Calculated properties

Compound & Symmetry & Theory & Remark & Result \\
\hline
CrMn$_8$ & No. 139 & GAM & doubtful: a missing or small moment may come from starting with too little spin, or none & unit-cell volume (18 atoms) 192.9 Å³ \\
Al$_2$SbAs & No. 31 & PBE+D3(BJ) & - & unit-cell volume 205.8 Å³; number of formula units Z 2 \\
yavapaiite-type SrGeP$_2$O$_8$ & No. 12 & r²SCAN & - & unit-cell volume 292.9 Å³; number of atoms in the cell 24 \\
La$_3$ScAl$_2$O$_9$ & No. 123 & PBE & - & unit-cell volume (15 atoms) 178.7 Å³; volume per atom 11.92 Å³ \\
sulvanite-type Cu$_3$TaSe$_4$ & No. 215 & r²SCAN & - & unit-cell volume (8 atoms) 182.1 Å³ \\
corundum-type Ga$_2$O$_3$ & - & PET-OMAD-S (machine-learned potential) & - & unit-cell volume (hexagonal axes) 291.7 Å³; number of atoms in the cell 30; volume per atom 9.724 Å³ \\
LaSF & P4/nmm & SOGGA & - & unit-cell volume (6 atoms) 109.3 Å³ \\
UVN$_3$ & No. 62 & r²SCAN & - & unit-cell volume (Z = 4) 220.0 Å³ \\
Fe$_3$NiAs$_4$ & No. 26 & r²SCAN & - & unit-cell volume 224.8 Å³; number of atoms in the cell 16; volume per atom 14.05 Å³ \\
KNa$_5$As$_2$ & No. 166 & r²SCAN & - & unit-cell volume (hexagonal axes) 562.1 Å³; number of formula units Z 3 \\
RhPdZnAl & P4mm & r²SCAN & - & unit-cell volume 54.37 Å³; number of atoms in the cell 4 \\
SrPd5 & P6/mmm & PET-OMAD-S (machine-learned potential) & - & unit-cell volume 108.5 Å³; number of atoms in the cell 6 \\